compound; symmetry; functional; result
PbDyCuSe3; Pnma; r²SCAN; "root-mean-square displacement of Pb along one axis at 298 K 0.176 Å; root-mean-square displacement of Dy along one axis at 298 K 0.097 Å; root-mean-square displacement of Cu along one axis at 298 K 0.130 Å; root-mean-square displacement of Se along one axis at 298 K 0.100 Å"
alpha-Cs2MoO4; Pnma; r²SCAN; "root-mean-square displacement of Cs along one axis at 298 K 0.166 Å; root-mean-square displacement of Mo along one axis at 298 K 0.133 Å; root-mean-square displacement of O along one axis at 298 K 0.213 Å"